Calculated properties

crystal; symmetry; case; theory; remark; result
rhombohedral Ru3Ti2As2; R3m; Si atom occupying an As lattice site, under growth conditions most conducive to the defect, on the 3a site at (0, 0, 0.25); r2SCAN with HSE06 band edges; -; "formation energy with Fermi level at valence band top (charge 0) 0.62 eV; formation energy with Fermi level at valence band top (charge -1) 0.62 eV"
T2-MgAl2C2; P-3m1; B on C's site, in the growth that favours it most; r2SCAN with HSE06 band edges; -; "formation energy with Fermi level at valence band top (charge +2) 1.82 eV; formation energy with Fermi level at valence band top (charge +1) 1.39 eV; formation energy with Fermi level at valence band top (charge 0) 1.75 eV; formation energy with Fermi level at valence band top (charge -1) 2.41 eV"
AgIn(SO4)2; C2/m; F on O's site, site 4i at 0.27 0 0.11, in the growth that favours it most; r2SCAN with HSE06 band edges; -; "formation energy with Fermi level at valence band top (charge +1) -0.64 eV; formation energy with Fermi level at valence band top (charge -1) 4.04 eV"
tetragonal In2TeSe4; I4/m; Se self-interstitial, at the allowed chemical potentials that minimize its formation energy; r2SCAN+rVV10 with HSE06 band edges; -; "formation energy with Fermi level at valence band top (charge +2) 0.02 eV; formation energy with Fermi level at valence band top (charge +1) 0.60 eV; formation energy with Fermi level at valence band top (charge 0) 1.18 eV; formation energy with Fermi level at valence band top (charge -2) 4.63 eV"
monoclinic Sn(SeO3)2 (tin(IV) selenite); P21/c; F atom occupying an O lattice site, 4e (0.28, 0.16, 0.2), under optimal growth conditions for forming this defect; r2SCAN with HSE06 band edges; -; "formation energy with Fermi level at valence band top (charge +1) -1.58 eV; formation energy with Fermi level at valence band top (charge 0) 0.89 eV; formation energy with Fermi level at valence band top (charge -1) 4.56 eV"
hexagonal LaHPo; P-6m2; vacancy on the La sublattice, at the allowed chemical potentials that minimize its formation energy; r2SCAN with HSE06 band edges; -; "formation energy with Fermi level at valence band top (charge +3) 4.43 eV; formation energy with Fermi level at valence band top (charge +2) 3.78 eV; formation energy with Fermi level at valence band top (charge +1) 3.99 eV; formation energy with Fermi level at valence band top (charge 0) 4.63 eV; formation energy with Fermi level at valence band top (charge -1) 4.94 eV; formation energy with Fermi level at valence band top (charge -2) 7.48 eV"
cubic Cd3HgSe4; P-43m; Se antisite on the Cd site, at the allowed chemical potentials that minimize its formation energy; r2SCAN+rVV10 with HSE06 band edges; -; "formation energy with Fermi level at valence band top (charge +2) 0.87 eV; formation energy with Fermi level at valence band top (charge +1) 1.09 eV; formation energy with Fermi level at valence band top (charge 0) 1.50 eV; formation energy with Fermi level at valence band top (charge -1) 2.84 eV; formation energy with Fermi level at valence band top (charge -2) 4.02 eV"
kesterite ZnAg2GeS4; -; Ag antisite on the Zn site, at the allowed chemical potentials that minimize its formation energy; r2SCAN with HSE06 band edges; further charges may be stable; "formation energy with Fermi level at valence band top (charge -1) 1.20 eV; formation energy with Fermi level at valence band top (charge -2) 4.10 eV; formation energy with Fermi level at valence band top (charge -3) 6.31 eV"